DFT results

## B2 GdAu
r2SCAN results
mean Bader charge (Gd): 1.57 e
mean Bader charge (Au): -1.57 e

## Na2PrSmSe4 (P2/m)
r2SCAN+rVV10 results
mean Bader charge (Na): 0.86 e
mean Bader charge (Pr): 1.88 e
mean Bader charge (Sm): 1.88 e
mean Bader charge (Se): -1.37 e

## Rb2UI6 (P2_1/c)
r2SCAN+U results
mean Bader charge (Rb): 0.85 e
mean Bader charge (U): 2.03 e
mean Bader charge (I): -0.62 e

## cubic CsCdCl3 (Pm-3m)
r2SCAN+rVV10 results
mean Bader charge (Cs): 0.88 e
mean Bader charge (Cd): 1.24 e
mean Bader charge (Cl): -0.71 e